Computed values

r2SCAN+U+rVV10 predicts that TlNbO3 [R-3] has a conventional cell volume (hexagonal axes, 30 atoms) of 511.2 Å³.

r2SCAN+rVV10 gives Ca2TmInSe5 [Cmc21] a conventional cell volume (36 atoms) of 915.1 Å³.

BLYP predicts that BaHgS2 [Pmc21] has a conventional cell volume of 497.0 Å³ and a number of atoms in the cell of 16.

DFT (PBE) predicts that Ta3Nb2C5 [R-3m] has a conventional cell volume (hexagonal axes) of 337.6 Å³ and a number of formula units Z of 3.

r2SCAN meta-GGA gives La4Br5Cl [C2/m] a conventional cell volume of 636.5 Å³, a number of formula units Z of 2 and a volume per atom of 31.82 Å³.

DFT (PBEsol) predicts that Ca3RhIn3Ge2 [P-62m] has a conventional cell volume (Z = 1) of 199.9 Å³.

DFT (PBEsol) gives BeZn2TeSe2 [Cm] a conventional cell volume (Z = 4) of 534.0 Å³.

r2SCAN+rVV10 predicts that Fr2Te2Se3 [C2/m] has a conventional cell volume (14 atoms) of 528.2 Å³ and a volume per atom of 37.73 Å³.

r2SCAN meta-GGA predicts that ScTaN2 [P63/mmc] has a conventional cell volume of 85.76 Å³ and a number of atoms in the cell of 8.

DFT-LDA predicts that Cs2O [R-3m] (remark: doubtful: it relaxed to a cell whose proportions differ from the given one's by over 8%) has a conventional cell volume (hexagonal axes) of 266.5 Å³, a number of atoms in the cell of 9 and a volume per atom of 29.61 Å³.

DFT (PBEsol) predicts that V2CuGa [Ama2] has a conventional cell volume (Z = 4) of 208.7 Å³.

BLYP gives HfO2 [P42/nmc] a conventional cell volume of 70.82 Å³ and a number of atoms in the cell of 6.

r2SCAN meta-GGA predicts that Na2Ba2BiSb [P-4m2] has a conventional cell volume (Z = 2) of 508.5 Å³ and a volume per atom of 42.38 Å³.

PET-OMat-S (machine-learned potential) gives ZrMoSi [Pnma] a conventional cell volume (Z = 4) of 203.6 Å³.

MACE-MPA-0 (machine-learned potential) predicts that Nb2Co3Ag [R-3m] has a conventional cell volume (hexagonal axes, 18 atoms) of 253.1 Å³.

r2SCAN+D3(BJ)-ATM gives Li2InGaO4 [I-4] a conventional cell volume of 186.1 Å³, a number of formula units Z of 2 and a volume per atom of 11.63 Å³.